{"formula": "VSe5", "sg": "C222_1, No. 20", "xc": "r2SCAN+rVV10", "computed least direct gap [eV]": 0.99}
{"formula": "CaLaFeSnO6", "sg": "Pc, No. 7", "xc": "r2SCAN+U", "formation energy [eV/atom]": -2.7}
{"formula": "Au4AlP10", "sg": "R3m, No. 160", "xc": "DFT-r2SCAN", "states at the Fermi level per eV per atom of its element (Au 5d)": 0.29, "states at the Fermi level per eV per atom of its element (Al 3p)": 0.082, "states at the Fermi level per eV per atom of its element (P 3p)": 0.22}
{"formula": "Hf2SiP3", "sg": "P-4m2, No. 115", "xc": "DFT-r2SCAN", "colour CIELAB (L*)": 74, "colour CIELAB (a*)": -2, "colour CIELAB (b*)": -1, "colour CIELAB (C*)": 2}
{"formula": "Ti3Zn2Ga", "sg": "Cmmm, No. 65", "xc": "r2SCAN+rVV10", "bulk modulus [GPa]": 121}
{"formula": "HfWC2", "sg": "P6_3/mmc, No. 194", "xc": "DFT-r2SCAN", "density [g/cm³]": 14.35, "cohesive energy [eV/atom]": 8.00, "states at Fermi level [per eV per atom]": 0.025}
{"formula": "NaPd3Si2", "sg": "Imm2, No. 44", "xc": "HSE06 + SOC", "undoped conductivity over relaxation time (c, 300 K) [×10¹⁸ per Ω m s]": 210, "undoped conductivity over relaxation time (c, 600 K) [×10¹⁸ per Ω m s]": 210, "undoped conductivity over relaxation time (c, 900 K) [×10¹⁸ per Ω m s]": 210}
{"formula": "Bi3Al5O12", "sg": "Ia-3d, No. 230", "case": "bismuth-on-aluminum antisite, crystallographic site 16a located at 0, 0, 0", "xc": "r2SCAN with HSE06 band edges", "remark": "further charges may be stable", "transition level above valence band (+2/0) [eV]": 1.32, "transition level below conduction band (+2/0) [eV]": 3.04}
{"formula": "CsNb6S8", "sg": "P-3, No. 147", "xc": "DFT-r2SCAN", "resistivity times mean free path along worst axis [×10⁻¹⁶ Ω m²]": 958}
{"formula": "rhodium trifluoride (01-12) on top of disilicon dinitride oxide (110)", "xc": "r2SCAN+rVV10", "work of separation [J/m²]": 2.09, "shortest distance across [Å]": 1.75, "interface dipole [eV]": 1.37}
{"formula": "Hf3Ti2Co2Pd13", "sg": "C2/m", "xc": "DFT-r2SCAN", "remark": "the magnetic order is undecided", "magnetic moment [μB/atom]": 0.0}
{"formula": "Sc5InGa4", "sg": "P4/mmm, No. 123", "xc": "DFT-r2SCAN", "electrons per atom (filled shells, Sc 3d)": 1.9, "band centre from the Fermi level (filled shells, Sc 3d) [eV]": -1.95, "electrons per atom (filled shells, In 5s)": 1.2, "band centre from the Fermi level (filled shells, In 5s) [eV]": -6.14, "electrons per atom (filled shells, In 5p)": 2.4, "band centre from the Fermi level (filled shells, In 5p) [eV]": -2.80}